According to r2SCAN and r2SCAN+rVV10, Ca6Sb2AsP (space group No. 14) has a static dielectric constant of 19.7.